r²SCAN gives Ag₄SeTe (#15) a free-carrier plasma frequency of 0.72 eV, a root-mean-square Fermi velocity of 3.86 ×10⁵ m/s, an electrical resistivity times electron MFP of 397 ×10⁻¹⁶ Ω m², a ħω_p,min of 0.66 eV, a largest principal plasma frequency of 0.79 eV and a ρλ product along the best axis of 331 ×10⁻¹⁶ Ω m².

r²SCAN gives In₃SnSr₂ (#8) a free-carrier plasma frequency of 3.06 eV, a root-mean-square Fermi velocity of 5.34 ×10⁵ m/s, an electrical resistivity times electron MFP of 29.9 ×10⁻¹⁶ Ω m², a ħω_p,min of 2.39 eV, a largest principal plasma frequency of 3.59 eV and a ρλ product along the best axis of 23.4 ×10⁻¹⁶ Ω m².

r²SCAN predicts that Cu₂PdPt₃ (#70) has a free-carrier plasma frequency of 2.86 eV, a root-mean-square Fermi velocity of 2.12 ×10⁵ m/s, an electrical resistivity times electron MFP of 14.9 ×10⁻¹⁶ Ω m², a ħω_p,min of 2.49 eV, a largest principal plasma frequency of 3.14 eV and a ρλ product along the best axis of 12.3 ×10⁻¹⁶ Ω m².

r²SCAN gives Ni₂Sb₂Sr (#129) a free-carrier plasma frequency of 3.99 eV, a root-mean-square Fermi velocity of 4.51 ×10⁵ m/s, an electrical resistivity times electron MFP of 15.0 ×10⁻¹⁶ Ω m², a ħω_p,min of 2.50 eV, a largest principal plasma frequency of 4.55 eV and a ρλ product along the best axis of 11.9 ×10⁻¹⁶ Ω m².

r²SCAN gives O₉Ru₂ScSr₃ (#164) a free-carrier plasma frequency of 1.93 eV, a root-mean-square Fermi velocity of 3.50 ×10⁵ m/s, an electrical resistivity times electron MFP of 46.7 ×10⁻¹⁶ Ω m², a ħω_p,min of 0.13 eV, a largest principal plasma frequency of 2.36 eV and a ρλ product along the best axis of 31.2 ×10⁻¹⁶ Ω m².

r²SCAN predicts that Al₄Ga₃Zn₂ (#12) has a free-carrier plasma frequency of 10.40 eV, a root-mean-square Fermi velocity of 14.0 ×10⁵ m/s, an electrical resistivity times electron MFP of 6.72 ×10⁻¹⁶ Ω m², a ħω_p,min of 10.09 eV, a largest principal plasma frequency of 10.84 eV and a ρλ product along the best axis of 6.18 ×10⁻¹⁶ Ω m².

r²SCAN predicts that Ga₃InPt₂ (#26) has a free-carrier plasma frequency of 5.53 eV, a root-mean-square Fermi velocity of 7.66 ×10⁵ m/s, an electrical resistivity times electron MFP of 13.3 ×10⁻¹⁶ Ω m², a ħω_p,min of 4.45 eV, a largest principal plasma frequency of 6.13 eV and a ρλ product along the best axis of 11.2 ×10⁻¹⁶ Ω m².

r²SCAN gives Bi₂Rh₂Sr (#11) a free-carrier plasma frequency of 3.50 eV, a root-mean-square Fermi velocity of 4.39 ×10⁵ m/s, an electrical resistivity times electron MFP of 18.9 ×10⁻¹⁶ Ω m², a ħω_p,min of 2.13 eV, a largest principal plasma frequency of 4.34 eV and a ρλ product along the best axis of 12.8 ×10⁻¹⁶ Ω m².

r²SCAN predicts that NNi₄Pd (#15) has a free-carrier plasma frequency of 2.39 eV, a root-mean-square Fermi velocity of 1.69 ×10⁵ m/s, an electrical resistivity times electron MFP of 16.0 ×10⁻¹⁶ Ω m², a ħω_p,min of 1.93 eV, a largest principal plasma frequency of 2.68 eV and a ρλ product along the best axis of 13.3 ×10⁻¹⁶ Ω m².

r²SCAN predicts that Hf₅Sn₄ (#193) has a free-carrier plasma frequency of 3.08 eV, a root-mean-square Fermi velocity of 4.31 ×10⁵ m/s, an electrical resistivity times electron MFP of 23.2 ×10⁻¹⁶ Ω m², a ħω_p,min of 2.54 eV, a largest principal plasma frequency of 3.95 eV and a ρλ product along the best axis of 15.2 ×10⁻¹⁶ Ω m².

r²SCAN predicts that IrNi₂Y₆ (#71) has a free-carrier plasma frequency of 1.66 eV, a root-mean-square Fermi velocity of 1.81 ×10⁵ m/s, an electrical resistivity times electron MFP of 35.6 ×10⁻¹⁶ Ω m², a ħω_p,min of 1.42 eV, a largest principal plasma frequency of 1.86 eV and a ρλ product along the best axis of 31.2 ×10⁻¹⁶ Ω m².

r²SCAN gives B₇TaY₃ (#63) a free-carrier plasma frequency of 2.37 eV, a root-mean-square Fermi velocity of 2.91 ×10⁵ m/s, an electrical resistivity times electron MFP of 29.0 ×10⁻¹⁶ Ω m², a ħω_p,min of 1.73 eV, a largest principal plasma frequency of 3.10 eV and a ρλ product along the best axis of 17.8 ×10⁻¹⁶ Ω m².